First-principles data

* monoclinic sodium manganese scandium sulfide Na3MnSc2S6 [C2/m, #12]: r²SCAN energy above hull 31 meV/atom, cohesive energy 4.38 eV/atom, states at Fermi level 0.04 per eV per atom, unenhanced Sommerfeld coefficient 1.1 mJ/(mol K²), density 2.87 g/cm³
* monoclinic copper nickel iron telluride CuNiFeTe3 [P21/m, #11]: r2SCAN+rVV10 energy above hull 43 meV/atom, cohesive energy 3.71 eV/atom, states at Fermi level 0.49 per eV per atom, unenhanced Sommerfeld coefficient 6.90 mJ/(mol K²), density 6.99 g/cm³, formation energy with spin-orbit coupling -0.122 eV/atom
* monoclinic thallium chromium tin telluride Tl3CrSn2Te6 [C2/m, #12]: r2SCAN+rVV10 energy above hull 18 meV/atom, cohesive energy 3.06 eV/atom, states at Fermi level 0.38 per eV per atom, unenhanced Sommerfeld coefficient 10.8 mJ/(mol K²), density 7.45 g/cm³, formation energy with spin-orbit coupling -0.304 eV/atom
* orthorhombic lanthanum nickel boride LaNi5B2 [Immm, #71]: r²SCAN energy above hull 68 meV/atom, cohesive energy 5.29 eV/atom, states at Fermi level 0.42 per eV per atom, unenhanced Sommerfeld coefficient 8.00 mJ/(mol K²), density 8.08 g/cm³
* orthorhombic CaLa2PdIn3Ge2 [Amm2, #38]: r²SCAN energy above hull 1 meV/atom, cohesive energy 4.03 eV/atom, states at Fermi level 0.37 per eV per atom, unenhanced Sommerfeld coefficient 7.92 mJ/(mol K²), density 6.89 g/cm³
* monoclinic intermetallic SrAgAu [C2/m, #12]: r²SCAN energy above hull 9 meV/atom, cohesive energy 3.26 eV/atom, states at Fermi level 0.30 per eV per atom, unenhanced Sommerfeld coefficient 2.16 mJ/(mol K²), density 8.70 g/cm³, formation energy with spin-orbit coupling -0.563 eV/atom
* Ni12ZnGa3 [P4/mmm]: r²SCAN energy above hull 6 meV/atom, cohesive energy 4.35 eV/atom, states at Fermi level 0.54 per eV per atom, unenhanced Sommerfeld coefficient 20.3 mJ/(mol K²), density 9.18 g/cm³
* cubic intermetallic CaPt4Ag [F-43m, #216]: r²SCAN energy above hull 0.0 meV/atom, cohesive energy 5.21 eV/atom, states at Fermi level 0.52 per eV per atom, unenhanced Sommerfeld coefficient 7.32 mJ/(mol K²), density 14.41 g/cm³, formation energy with spin-orbit coupling -0.574 eV/atom
* tetragonal intermetallic MgNi5Al4 [P4/mmm, #123]: r²SCAN energy above hull 4 meV/atom, cohesive energy 4.51 eV/atom, states at Fermi level 0.46 per eV per atom, unenhanced Sommerfeld coefficient 11.0 mJ/(mol K²), density 5.82 g/cm³
* tetragonal intermetallic Pd2HfSn [P4/mmm, #123]: r²SCAN energy above hull 132 meV/atom, cohesive energy 5.09 eV/atom, states at Fermi level 0.23 per eV per atom, unenhanced Sommerfeld coefficient 2.16 mJ/(mol K²), density 11.47 g/cm³, formation energy with spin-orbit coupling -0.628 eV/atom
* tetragonal intermetallic NpMgPd6 [P4/mmm, #123]: r²SCAN energy above hull 0.0 meV/atom, cohesive energy 4.45 eV/atom, states at Fermi level 0.46 per eV per atom, unenhanced Sommerfeld coefficient 8.64 mJ/(mol K²), density 11.41 g/cm³, formation energy with spin-orbit coupling -0.617 eV/atom
* Cs2Cu2PuO6 [C2/m]: r2SCAN+U energy above hull 135 meV/atom, states at Fermi level 0.04 per eV per atom, unenhanced Sommerfeld coefficient 1.1 mJ/(mol K²), density 6.18 g/cm³, formation energy with spin-orbit coupling -1.831 eV/atom
* monoclinic La6C3F2 [C2/m, #12]: r²SCAN energy above hull 11 meV/atom, cohesive energy 5.65 eV/atom, states at Fermi level 0.44 per eV per atom, unenhanced Sommerfeld coefficient 11.4 mJ/(mol K²), density 6.32 g/cm³
* orthorhombic intermetallic CrPd5Pt2 [Pbam, #55]: r²SCAN energy above hull 19 meV/atom, cohesive energy 4.55 eV/atom, states at Fermi level 1.37 per eV per atom, unenhanced Sommerfeld coefficient 25.84 mJ/(mol K²), density 13.63 g/cm³, formation energy with spin-orbit coupling -0.137 eV/atom
* orthorhombic intermetallic Ir5Al6 [Immm, #71]: r²SCAN energy above hull 8 meV/atom, cohesive energy 6.18 eV/atom, states at Fermi level 0.23 per eV per atom, unenhanced Sommerfeld coefficient 6.1 mJ/(mol K²), density 11.88 g/cm³, formation energy with spin-orbit coupling -0.961 eV/atom
* La6InSe5 [C2/m]: r2SCAN+rVV10 energy above hull 29 meV/atom, cohesive energy 5.44 eV/atom, states at Fermi level 0.47 per eV per atom, unenhanced Sommerfeld coefficient 13.3 mJ/(mol K²), density 6.33 g/cm³
* tetragonal intermetallic ZnGa5Al [P4/mmm, #123]: r²SCAN energy above hull 118 meV/atom, cohesive energy 2.63 eV/atom, states at Fermi level 0.35 per eV per atom, unenhanced Sommerfeld coefficient 5.74 mJ/(mol K²), density 5.93 g/cm³
* triclinic PbHgHF6 [P1, #1]: r²SCAN energy above hull 80 meV/atom, cohesive energy 3.06 eV/atom, states at Fermi level 0.13 per eV per atom, unenhanced Sommerfeld coefficient 2.70 mJ/(mol K²), density 6.93 g/cm³, formation energy with spin-orbit coupling -1.807 eV/atom
* Nb4C3As [P63/mmc]: r²SCAN energy above hull 22 meV/atom, cohesive energy 7.11 eV/atom, states at Fermi level 0.24 per eV per atom, unenhanced Sommerfeld coefficient 4.48 mJ/(mol K²), density 7.87 g/cm³
* monoclinic calcium iron germanide CaFe2Ge2 [C2/m, #12]: r²SCAN energy above hull 48 meV/atom, cohesive energy 4.14 eV/atom, states at Fermi level 0.35 per eV per atom, unenhanced Sommerfeld coefficient 4.15 mJ/(mol K²), density 5.75 g/cm³
* rhombohedral titanium chromium carbide Ti4CrC5 [R-3m, #166]: r²SCAN energy above hull 30 meV/atom, cohesive energy 6.78 eV/atom, states at Fermi level 0.28 per eV per atom, unenhanced Sommerfeld coefficient 6.5 mJ/(mol K²), density 5.12 g/cm³
* monoclinic intermetallic Mo3Rh6Pt [P21/m, #11]: r²SCAN energy above hull 46 meV/atom, cohesive energy 5.75 eV/atom, states at Fermi level 0.83 per eV per atom, unenhanced Sommerfeld coefficient 19.6 mJ/(mol K²), density 12.8 g/cm³, formation energy with spin-orbit coupling -0.230 eV/atom
* hexagonal lanthanum technetium chloride La2Tc2Cl [P63/mmc, #194]: r2SCAN+rVV10 energy above hull 0.0 meV/atom, cohesive energy 5.47 eV/atom, states at Fermi level 0.43 per eV per atom, unenhanced Sommerfeld coefficient 5.05 mJ/(mol K²), density 6.70 g/cm³
* monoclinic intermetallic Sr3CuZn3 [C2/m, #12]: r²SCAN energy above hull 24 meV/atom, cohesive energy 2.12 eV/atom, states at Fermi level 0.70 per eV per atom, unenhanced Sommerfeld coefficient 11.55 mJ/(mol K²), density 4.52 g/cm³